First-principles data

CuK₄O₄ (I4/m) / r²SCAN+rVV10 (remark: the magnetic order is undecided) / net magnetic moment: 1.00 μB per formula unit
Cu2InFeSe4 (I-42m) / r2SCAN (remark: other calculations of this phase find no net moment) / net magnetic moment: 4.60 μB per formula unit
Ba₆Ni₂O₅S₃ (C2) / SCAN+rVV10 (remark: another spin order may be lower) / net magnetic moment: 4.0 μB per formula unit
RbSb2Se4 (P-1) / r²SCAN+rVV10 / net magnetic moment: 0.00 μB per formula unit
SrLaZn10 (Pmmm) / r2SCAN / net magnetic moment: 0.00 μB per formula unit
mercury(II) molybdate (Cmcm) / r²SCAN+U / net magnetic moment: 0.00 μB per formula unit
HN₂Ti₆ (P3̄1m) / r2SCAN / net magnetic moment: 0.00 μB per formula unit
In₂Se₂Te (R3̄m) / r2SCAN / net magnetic moment: 0.00 μB per formula unit
TaNb6Al (R-3m) / r2SCAN / net magnetic moment: 0.00 μB per formula unit
As₈Ge₁₆MgP₂₄Zn₁₅ (P1) / r²SCANh / net magnetic moment: 0.00 μB per formula unit
Ba6Sb2PSe (P21/c) / r²SCAN+rVV10 / net magnetic moment: 0.99 μB per formula unit
AlAu₅Mn (P4/mmm) / r2SCAN / net magnetic moment: 0.00 μB per formula unit
Be6BN4 (P-3m1) / r2SCAN / net magnetic moment: 0.00 μB per formula unit
InY₃ (I4/mmm) / r2SCAN / net magnetic moment: 0.00 μB per formula unit
LaNi₃Pt₂ (Cmmm) / r2SCAN / net magnetic moment: 1.66 μB per formula unit
Lu₃P₄Y₂ (R3̄m) / r²SCAN+rVV10 / net magnetic moment: 0.00 μB per formula unit
AgS₂ (Pa3̄) / HSE06 / net magnetic moment: 0.00 μB per formula unit
AlBe₈Cu₃ (R3m) / r2SCAN / net magnetic moment: 0.00 μB per formula unit
Al₂InN₃ (Cmc2₁) / HSEsol / net magnetic moment: 0.00 μB per formula unit
Cu₄GeSn (Cmcm) / r2SCAN / net magnetic moment: 0.00 μB per formula unit
U4Tc7Si6 (Im-3m) / r2SCAN / net magnetic moment: 2.76 μB per formula unit
Fe₃Ni (P4/mmm) / r2SCAN / net magnetic moment: 9.3 μB per formula unit
Hg₃Tl₄ (I4̄3d) / r²SCAN+rVV10 / net magnetic moment: 0.00 μB per formula unit
CrHf₄N₄ (I4/m) / HSE06 (remark: another spin order may be lower) / net magnetic moment: 1.83 μB per formula unit